Task: estimate the r2SCAN meta-GGA result for the calcium copper hafnium oxide CaCu2HfO4 (Pnnm).
Answer: unit cell volume 226.4 Å³ and number of atoms in the cell 16

Task: estimate the r2SCAN meta-GGA result for the thallium gold selenide Tl2Au4Se3 (Pmmn).
Answer: unit cell volume (18 atoms) 470.7 Å³ and volume per atom 26.15 Å³

Q: What does DFT (PBE) give for ZnAl2O4 spinel?
A: The unit-cell volume (Z = 8) is 545.4 Å³.

Task: estimate the r2SCAN meta-GGA result for NaFeP (P4/nmm).
Answer: volume of the conventional unit cell (6 atoms) 94.58 Å³

Q: What does r2SCAN meta-GGA give for Rh3AuZn4 intermetallic (Pmmm)?
A: The volume of the conventional unit cell (8 atoms) is 110.2 Å³.

Task: estimate the r2SCAN meta-GGA result for Ti8Sn4ON3 (P-3m1).
Answer: unit cell volume 231.7 Å³ and number of formula units Z 1

Task: estimate the DFT (PBEsol) result for the gadolinium manganese silicide GdMn2Si2 (I4/mmm).
Answer: unit-cell volume 152.7 Å³, number of atoms in the cell 10 and volume per atom 15.27 Å³

Q: What does DFT-LDA give for AlAg intermetallic (R-3m)?
A: The volume of the conventional unit cell (hexagonal axes) is 94.34 Å³ and the number of formula units Z is 3.

Q: What does SevenNet-0 (machine-learned potential) give for Sn5C4Si (Cm)?
A: The cell volume V is 374.0 Å³ and the number of formula units Z is 2.

Task: estimate the r2SCAN meta-GGA result for La2YHf intermetallic (Pmmm).
Answer: unit-cell volume 125.5 Å³ and number of atoms in the cell 4

Task: estimate the r2SCAN meta-GGA result for ScRh2Ni intermetallic (P4/mmm).
Answer: cell volume V 56.06 Å³, number of formula units Z 1 and volume per atom 14.01 Å³

Task: estimate the DFT (PBEsol) result for Sr2Ti2As2OF2 (I4/mmm).
Answer: unit cell volume 309.7 Å³ and number of atoms in the cell 18

Task: estimate the DFT (PBEsol) result for the silver lead bromide AgPb2Br5 (C2/c).
Answer: unit cell volume 906.1 Å³, number of formula units Z 4 and volume per atom 28.32 Å³

Task: estimate the r2SCAN meta-GGA result for GdCu (Cmcm).
Answer: conventional cell volume 175.9 Å³ and number of formula units Z 4

Task: estimate the MACE-MPA-0+D3(BJ) (machine-learned potential) result for the lead gallium oxide Pb2Ga2O5 (Ima2).
Answer: conventional cell volume (Z = 4) 503.8 Å³ and volume per atom 13.99 Å³

Task: estimate the r2SCAN meta-GGA result for AgAuSn8 (C222).
Answer: volume of the unit cell (Z = 2) 512.6 Å³

Q: What does r2SCAN+rVV10 give for C9H9BrN2O4 (P-1)?
A: The cell volume (50 atoms) is 514.5 Å³.

Task: estimate the DFT (PBEsol) result for the titanium ruthenium tungsten nitride TiRuW2N4 (Pmm2).
Answer: cell volume V 80.38 Å³ and number of formula units Z 1

Task: estimate the PET-OMAD-S (machine-learned potential) result for Zr2Au (I4/mmm).
Answer: cell volume 122.8 Å³ and number of formula units Z 2

Task: estimate the r2SCAN meta-GGA result for the potassium scandium plutonium oxide K2ScPuO4 (P2/m).
Answer: unit-cell volume 123.8 Å³ and number of formula units Z 1

Q: What does r2SCAN+rVV10 give for CaSnAs2 (R-3m)?
A: The cell volume V (hexagonal axes, 12 atoms) is 290.5 Å³.

Task: estimate the DFT (PBEsol) result for Pt4Al (P4/m).
Answer: cell volume (Z = 4) 293.4 Å³

Task: estimate the r2SCAN+rVV10+SOC result for the barium strontium tungsten oxide Ba2SrWO6 (Fm-3m).
Answer: volume of the conventional unit cell 630.9 Å³ and number of formula units Z 4

Task: estimate the DFT-LDA result for the tantalum ruthenium oxide TaRuO4 (Cmmm).
Answer: volume of the unit cell 129.9 Å³ and number of atoms in the cell 12